Compound & Symmetry & System & Functional & Remark & Result \\
\hline
MgRu2Al3 & P4/mmm & - & r2SCAN meta-GGA & - & states at the Fermi level per eV per atom of its element (Ru 4d) 0.30; states at the Fermi level per eV per atom of its element (Al 3p) 0.15 \\
BrK3O & Pm-3m, no. 221 & - & r2SCAN and r2SCAN+rVV10 & - & electronic permittivity 2.71; ionic permittivity 8.11; refractive index 1.65; birefringence 0.000; reflectance below the gap 0.060; electronic polarisability 11.9 Å³ per formula unit \\
La2PtS & R-3m & - & r2SCAN+rVV10 & - & field gradient Vzz (La) -7.01 ×10²¹ V/m²; field gradient's asymmetry (La) 0.00; quadrupole coupling size (La) 34.9 MHz; highest NQR line (La) 7.48 MHz; field gradient Vzz (S) -0.51 ×10²¹ V/m²; field gradient's asymmetry (S) 0.00 \\
GaLaPd & P-62m, no. 189 & - & r2SCAN meta-GGA & - & permittivity at 633 nm (ε1) 0.10; permittivity at 633 nm (ε2) 21 \\
Ga2YZr2 & P4/mbm, no. 127 & - & r2SCAN meta-GGA & - & electrons per atom (filled shells, Y 4d) 2.0; band centre from the Fermi level (filled shells, Y 4d) -1.45 eV; electrons per atom (filled shells, Zr 4d) 3.0; band centre from the Fermi level (filled shells, Zr 4d) -1.30 eV; electrons per atom (filled shells, Ga 4s) 1.1; band centre from the Fermi level (filled shells, Ga 4s) -6.44 eV \\
Ba2RuS6Sr & I4/m, no. 87 & - & r2SCAN meta-GGA & - & calculated band gap 0.0 eV \\
MnTe3Th & Cmcm, no. 63 & - & r2SCAN+rVV10 & without LO-TO splitting & highest zone-center phonon 215 cm⁻¹ \\
Ca3PtSn5 & P-62m, no. 189 & - & r2SCAN meta-GGA & - & interband ε2 (0.5 eV) 43; interband ε2 (0.75 eV) 28; interband ε2 (1 eV) 21; interband ε2 (1.25 eV) 29; interband ε2 (1.5 eV) 27; interband ε2 (2 eV) 22 \\
AsAuSi & C2, no. 5 & - & r2SCAN meta-GGA & - & electronic permittivity 19.1; ionic permittivity 1.73; refractive index 4.37; birefringence 1.199; reflectance below the gap 0.394; electronic polarisability 12.7 Å³ per formula unit \\
F6NaTiTl2 & I4/mmm, no. 139 & - & r2SCAN+U & - & hole mass (in the ab plane) 14 m_e \\
CScSi2Y3 & Immm, no. 71 & - & r2SCAN meta-GGA & - & formation energy -0.8 eV per atom \\
CuNi2Pt2 & Immm, no. 71 & - & r2SCAN meta-GGA & - & states at the Fermi level 0.75 per eV per atom \\
ordered Mg0.75Zn0.25Se & P-43m, no. 215 & Vac_Mg^{0}, μ_Mg at the Mg-rich limit & r2SCAN+rVV10 & - & formation energy 5.5 eV \\
Cd3HgSb4As4 & R3m & +4.5% biaxial strain in the (0001) plane & AM05 & - & density of states within about 0.4 eV of the Fermi level 0.401 states/eV per atom; mean in-plane stress, positive in tension 2.796 GPa \\
Y2Pt3CuGa4 & P-4m2 & - & r2SCAN meta-GGA & - & colour CIELAB (L*) 80; colour CIELAB (a*) 4; colour CIELAB (b*) 13; colour CIELAB (C*) 13 \\
Ca2Ge7O16 & P-4b2 & interstitial Ge, in the growth that favours it most & r2SCAN with HSE06 band edges & further charges may be stable & formation energy with Fermi level at valence band top (charge +4) -8.36 eV; formation energy with Fermi level at valence band top (charge +2) -4.59 eV; formation energy with Fermi level at valence band top (charge 0) 2.77 eV \\
CrCu4S4 & I-42m, no. 121 & - & r2SCAN meta-GGA & - & bulk over shear modulus 2.53; longitudinal sound speed 5.12 km/s; transverse sound speed 2.60 km/s; mean sound speed 2.92 km/s; Debye temperature 339 K; minimum lattice thermal conductivity 0.87 W/(m K) \\
Ba4F19Mg6 & I23, no. 197 & - & r2SCAN meta-GGA & - & states at the Fermi level 0.11 per eV per atom \\
F6MoPu & C2/m, no. 12 & - & r2SCAN+U shifted to the HSE06 gap & - & refractive index at long wavelengths 1.62; electronic permittivity 2.63; refractive index at 589 nm 1.64; birefringence at long wavelengths 0.050; birefringence at 589 nm 0.052; Abbe number 59 \\
AcF8LaLi2 & I-4, no. 82 & - & r2SCAN meta-GGA & - & hole mass (in the ab plane) 6.8 m_e; hole mass (along c) 15 m_e \\
Au4GeSr5 & P4/mmm, no. 123 & (110) facet, 10.6 Å thick & r2SCAN+SOC & - & work function 2.7 eV \\
BeSe2Zn & P3m1, no. 156 & - & r2SCAN meta-GGA & - & rms displacement at 298 K (Zn, c) 0.097 Å; rms displacement at 298 K (Zn, perpendicular to c) 0.105 Å; rms displacement at 298 K (Be, c) 0.098 Å; rms displacement at 298 K (Be, perpendicular to c) 0.103 Å; rms displacement at 298 K (Se, c) 0.081 Å; rms displacement at 298 K (Se, perpendicular to c) 0.088 Å \\
ordered AgTe0.5SeS0.5 & Cc, no. 9 & - & r2SCAN+rVV10 & - & hole mass (at 3° from [101]) 0.32 m_e; hole mass (along b) 0.77 m_e; hole mass (along [10−1]) 0.94 m_e \\
ZnFe2Cl8 & C2/m & - & HSE06 hybrid DFT & - & sizes of the largest moments within atomic spheres (Fe) 3.89 μB; sizes of the largest moments within atomic spheres (Cl) 0.20 μB \\
Al5Cs2Ge2Ir8Mg & I4/mmm, no. 139 & - & r2SCAN+rVV10 & - & density 10.87 g/cm³ \\
ordered Mg0.25Zn0.75O & I-42m, no. 121 & - & rigid-ion Morse (force field) & - & volume 12 Å³ per atom \\
LiNpSe3Tl & Cmcm, no. 63 & 237Np Mössbauer spectroscopy & r2SCAN+rVV10 & - & isomer shift against NpAl2 (Np) -1 mm/s \\
Mo2TaZr & Imm2, no. 44 & - & r2SCAN meta-GGA & - & states at the Fermi level 0.78 per eV per atom \\
Li3RaSb2 & C2/m, no. 12 & - & r2SCAN+rVV10 & - & energy above hull 17 meV/atom; cohesive energy 2.89 eV/atom; density 5.10 g/cm³; formation energy with spin-orbit coupling -0.874 eV/atom \\
AgInGa2 & C2/m & - & r2SCAN meta-GGA & - & reflectance (450 nm) 81 %; reflectance (550 nm) 80 %; reflectance (633 nm) 78 %; reflectance (650 nm) 78 % \\
CoFeO6Sr2 & Cmmm, no. 65 & - & r2SCAN+U & - & resistivity times mean free path along worst axis 38.9 ×10⁻¹⁶ Ω m²; spin polarisation of current 98 % \\
Mg3Sc4Zr & P4/mmm & - & r2SCAN meta-GGA & - & density 3.025 g/cm³; mean distance to the nearest neighbour 3.176 Å; lattice constant a 3.291 Å; lattice constant c 17.43 Å; mean distance from the Zr site to its 12 nearest neighbours 3.220 Å \\